Simulation summary

When Ni<sub>7</sub>Mg in Fm-3m is calculated with DFT (r2SCAN), the total magnetic moment is 4.12 μB/formula unit. We ran DFT (r2SCAN) on HfTi<sub>2</sub>N<sub>4</sub> in Cmcm and found that its net moment per formula unit is 0.00 μB. We ran r2SCAN+U on La<sub>2</sub>MoO<sub>6</sub> in I-42m and found that its total spin moment is 0.00 μB/formula unit. When Sn<sub>4</sub>(CO<sub>3</sub>)Cl<sub>6</sub>·H<sub>2</sub>O in P2<sub>1</sub>/m is calculated with r2SCAN+rVV10, the net moment is 0.00 μB/formula unit. We ran DFT (r2SCAN) on ZnFe2Cr3O8 in R-3m and found that its total magnetic moment per formula unit is 0.00 μB. When Li<sub>8</sub>Sr<sub>4</sub>Fe<sub>4</sub>Al<sub>4</sub>As<sub>11</sub>P in Cmm2 is calculated with DFT (r2SCAN), the total magnetic moment per formula unit is 0.00 μB. We ran DFT (r2SCAN) on Heusler ScPt<sub>2</sub>In and found that its net magnetic moment is 0.00 μB/formula unit. We ran DFT (r2SCAN) on Mg<sub>2</sub>ZnAs<sub>2</sub> in P3m1 and found that its total moment μ<sub>tot</sub> is 0.00 μB per formula unit. When Cr<sub>2</sub>OTeCl<sub>2</sub> in Pmm2 is calculated with DFT (PBE) (remark: another spin order may be lower), the total moment μ<sub>tot</sub> is 6.54 μB per formula unit. When C<sub>13</sub>H<sub>8</sub>CuN<sub>4</sub>O<sub>6</sub> in P-1 is calculated with r2SCAN+rVV10, the net magnetic moment per f.u. is 1.00 μB. When Ba<sub>4</sub>Ag<sub>2</sub>SiSe in P4/mmm is calculated with DFT (r2SCAN), the total magnetic moment is 0.00 μB per formula unit. When HoRu2Ge2 in I4/mmm is calculated with DFT (r2SCAN) (remark: 4f moments left out), the net magnetic moment is 0.00 μB/formula unit.